DFT results

Crystal & Symmetry & System & Theory & Remark & CBM effective mass [m₀] \\
\hline
triclinic Co3ZnTe4O12 & P-1 & - & r2SCAN & not the ground state; doubtful & 4.52 \\
rhombohedral ordered Cd0.4Zn0.6Se0.4Te0.6 & R3m & - & PBEsol+U & doubtful: the gap is so narrow that the bands may be inverted & 0.07 \\
tetragonal GaCsI4 & I-4 & - & r2SCAN+rVV10 & - & 1.00 \\
Be2Zn3S3Te2 & R3m & +1.8% shear strain between [0001] and [1-100] & HSE06 & - & 0.23 \\
cubic Cu7LaO12 & Im-3 & - & r2SCAN & - & 1.60 \\
tetragonal ordered LiMg0.5Zn0.5As & P-4m2 & m/n superlattice, m = 1, n = 1 & PBEsol & - & 0.10 \\
K2Sn3Br8 & C2/m & - & r2SCAN+rVV10 & - & 0.56 \\
monoclinic Cd2Ag3Cl8 & C2/m & - & r2SCAN+rVV10 & - & 8.80 \\